CsRb2RuF6 in Pmmn
functional: r2SCAN
formation energy per atom: -2.6 eV atom⁻¹

HfCoAl5 in P4/mmm
functional: PBEsol
formation energy per atom: -0.4 eV atom⁻¹

FeCm3O6 in Cmc21
functional: r2SCAN+U
formation energy per atom: -3.2 eV atom⁻¹

orthorhombic perovskite lanthanum vanadite
functional: r2SCAN+U
formation energy per atom: -3.3 eV atom⁻¹

Sc2RhGe3 in Cm
functional: r2SCAN
formation energy per atom: -0.7 eV atom⁻¹

TaC2O6 in P1
functional: r2SCAN+rVV10
formation energy per atom: -1.9 eV atom⁻¹

La6Bi2AsSe3 in C2/m
functional: r2SCAN+rVV10
formation energy per atom: -1.9 eV atom⁻¹

ordered Cd0.25Mg0.75S in Pmm2
functional: PBEsol
formation energy per atom: -1.2 eV atom⁻¹